* P₂Te₂O₉ (Cc, no. 9): r²SCAN mean electron effective mass 4.70 electron masses
* KLiGeCl4 (P21/m): r2SCAN+rVV10 mean electron effective mass 0.85 electron masses